RaVS3 (space group Cmc21) by r2SCAN shifted to the HSE06 gap -> calculated absorption threshold measured from the band-gap energy 0.05 eV, direct-transition absorption onset at α = 10 × 10⁴ cm⁻¹ 2.20 eV, 589 nm absorption coefficient due to k-conserving transitions 5.1 per μm, ideal solar cell efficiency for a 0.5 μm thick absorber with direct absorption only 22.1 %
MnCr2Ti3(PO4)6 (space group P1, #1) by r2SCAN+U shifted to the HSE06 gap -> calculated absorption threshold measured from the band-gap energy 0.01 eV, direct-transition absorption onset at α = 10 × 10⁴ cm⁻¹ 4.69 eV, 589 nm absorption coefficient due to k-conserving transitions 4.8 per μm, ideal solar cell efficiency for a 0.5 μm thick absorber with direct absorption only 21.3 %
LaCu3Te3 (space group R-3, #148) by r2SCAN+rVV10 shifted to the HSE06 gap -> calculated absorption threshold measured from the band-gap energy 0.69 eV, direct-transition absorption onset at α = 10 × 10⁴ cm⁻¹ 2.01 eV, 589 nm absorption coefficient due to k-conserving transitions 19 per μm, ideal solar cell efficiency for a 0.5 μm thick absorber with direct absorption only 14.5 %
ZnGe2VO6 (space group P21/c) by r2SCAN+U shifted to the HSE06 gap -> calculated absorption threshold measured from the band-gap energy 0.09 eV, direct-transition absorption onset at α = 10 × 10⁴ cm⁻¹ 5.18 eV, 589 nm absorption coefficient due to k-conserving transitions 1.3 per μm, ideal solar cell efficiency for a 0.5 μm thick absorber with direct absorption only 24.5 %
CaPuI6 (space group R-3, #148) by r2SCAN+rVV10 shifted to the HSE06 gap -> calculated absorption threshold measured from the band-gap energy 0.01 eV, direct-transition absorption onset at α = 10 × 10⁴ cm⁻¹ 1.38 eV, 589 nm absorption coefficient due to k-conserving transitions 10 per μm, ideal solar cell efficiency for a 0.5 μm thick absorber with direct absorption only 32.7 %
FeAu3O6 (space group C2/m, #12) by r2SCAN+U shifted to the HSE06 gap -> calculated absorption threshold measured from the band-gap energy 0.36 eV, direct-transition absorption onset at α = 10 × 10⁴ cm⁻¹ 3.22 eV, 589 nm absorption coefficient due to k-conserving transitions 0.00 per μm, ideal solar cell efficiency for a 0.5 μm thick absorber with direct absorption only 8.5 %
In2SiS3 (space group P-1, #2) by r2SCAN+rVV10 shifted to the HSE06 gap -> calculated absorption threshold measured from the band-gap energy 0.30 eV, direct-transition absorption onset at α = 10 × 10⁴ cm⁻¹ 2.46 eV, 589 nm absorption coefficient due to k-conserving transitions 1.2 per μm, ideal solar cell efficiency for a 0.5 μm thick absorber with direct absorption only 17.0 %
Na2Pr4O2Cl9 (space group P21/m) by r2SCAN shifted to the HSE06 gap (remark: 4f levels left out) -> calculated absorption threshold measured from the band-gap energy 0.03 eV, direct-transition absorption onset at α = 10 × 10⁴ cm⁻¹ 2.36 eV, 589 nm absorption coefficient due to k-conserving transitions 2.7 per μm, ideal solar cell efficiency for a 0.5 μm thick absorber with direct absorption only 31.0 %